First-principles data

| crystal | space group | method | net magnetization [μB per atom] |
|---|---|---|---|
| α-MnMoO4-type chromium vanadate | - | r²SCAN+U | 0.00 |
| InEuCl₃ | Cmcm, No. 63 | r²SCAN+rVV10 | 1.40 |